Crystal; Space group; Theory; Result
YNaSTe; R3m; r²SCAN; "volume of the unit cell (hexagonal axes) 333.3 Å³; number of atoms in the cell 12"
Th2(CN2)N2; Cmce; r²SCAN; "volume of the unit cell 410.2 Å³; number of atoms in the cell 28"
Hf3GaC; Cmcm; GGA-PBEsol; "volume of the unit cell (Z = 4) 332.3 Å³; volume per atom 16.61 Å³"
Sn7Ge6Pb2Si; Pm; GGA-PBEsol; "volume of the unit cell 476.8 Å³; number of atoms in the cell 16"
Mg3Cu2Zn2P4; P-3m1; PET-MAD-S 1.6 (machine-learned potential); "volume of the unit cell 178.5 Å³; number of atoms in the cell 11"
YTlS2; P63/mmc; DFT-LDA; "volume of the unit cell 193.5 Å³; number of formula units Z 2"
TlMgGaCl6; P312; r²SCAN; "volume of the unit cell (Z = 1) 249.3 Å³; volume per atom 27.70 Å³"
LiCo2Rh; F-43m; r²SCAN; "volume of the unit cell 186.6 Å³; number of formula units Z 4; volume per atom 11.66 Å³"
LaFCl2; P63/mmc; r²SCAN+D3(BJ); "volume of the unit cell 190.9 Å³; number of atoms in the cell 8"
In2SSeTe; R3m; DFT-LDA; volume of the unit cell (hexagonal axes, 15 atoms) 371.8 Å³
LaCuAuGa2; I-4m2; r²SCAN+SOC; "volume of the unit cell 196.6 Å³; number of formula units Z 2; volume per atom 19.66 Å³"
TiMnRu2; P4/mmm; MACE-MPA-0 (machine-learned potential); "volume of the unit cell 56.16 Å³; number of formula units Z 1"
TaGe2; P6222; DFT-LDA; "volume of the unit cell 139.8 Å³; number of atoms in the cell 9"
orthorhombic OsB2; -; r²SCAN; volume of the unit cell (Z = 2) 54.90 Å³
CuAl; Pm-3m; PET-OMAD-S (machine-learned potential); volume of the unit cell (Z = 1) 25.81 Å³
Cd5STe2Se2; P1; HISS; "volume of the unit cell 300.7 Å³; number of atoms in the cell 10"